- φ-In₂Ag (I4/mcm): r²SCAN+rVV10 volume of the conventional unit cell (Z = 4) 264.7 Å³
- ordered In₀.₅Al₀.₅P₀.₅Sb₀.₅ (R3m): PBEsol volume of the conventional unit cell (hexagonal axes) 326.5 Å³, number of atoms in the cell 12
- LuBiAl2O6 (R32): PBE volume of the conventional unit cell (hexagonal axes) 317.6 Å³, number of formula units Z 3
- Ba3ZrTi2O9 (Cmm2): PET-OMat-S (machine-learned potential) volume of the conventional unit cell 422.1 Å³, number of atoms in the cell 30
- ZrTaSn₂O₆ (R3m): r2SCAN volume of the conventional unit cell (hexagonal axes) 423.0 Å³, number of atoms in the cell 30
- Ga₂ZnSeTe₃ (C2): PET-OMAD-S (machine-learned potential) volume of the conventional unit cell (28 atoms) 785.9 Å³
- D03 Ta₃W: r2SCAN volume of the conventional unit cell 279.0 Å³, number of atoms in the cell 16, volume per atom 17.44 Å³
- GeTa₂O₆ (C2/c): HSE06 volume of the conventional unit cell 454.3 Å³, number of formula units Z 4
- Cu₂Pt₆Ca₃Ba (R3m): PBEsol volume of the conventional unit cell (hexagonal axes) 658.5 Å³, number of formula units Z 3
- Cu₃SbSe₃ (Pnma): revPBE+D3 (remark: it relaxed far from the starting structure) volume of the conventional unit cell (28 atoms) 517.2 Å³, volume per atom 18.47 Å³
- HgAg₂O₂ (Ibam): HSE06 volume of the conventional unit cell 427.0 Å³, number of atoms in the cell 20, volume per atom 21.35 Å³
- face-centered cubic copper: GFN1-xTB (tight binding) volume of the conventional unit cell (4 atoms) 55.85 Å³